Calculated properties

| Formula | Space group | System | Theory | Remark | Defect formation energy at mid-gap [eV] |
|---|---|---|---|---|---|
| Ba2TeSe2 | I4/mmm | V(Se), in the growth that favours it most | r2SCAN+rVV10 with HSE06 band edges | further charges may be stable | 1.15 |
| beta-thorium tetrachloride | - | Li(i), in the growth that favours it most | r2SCAN+rVV10 with HSE06 band edges | further charges may be stable | -1.21 |
| YAM (Y4Al2O9) | P2_1/c | Y(i), in the growth that favours it most | r2SCAN with HSE06 band edges | - | -0.68 |
| FeSi4As4 | P1 | O on As's site, site 1a at 0.76 0.66 0.57, in the growth that favours it most | r2SCAN with HSE06 band edges | - | 2.42 |